Computed values

PBE+D3 run on AlNaK₂As₂ [Ibam] finished: conventional cell volume = 647.8 Å³, number of formula units Z = 4, volume per atom = 26.99 Å³